Calculated properties

## Ra4SeS3 (Cmmm)
r²SCAN+rVV10 results
average Bader charge of Ra: 1.49 e
average Bader charge of Se: -1.46 e
average Bader charge of S: -1.50 e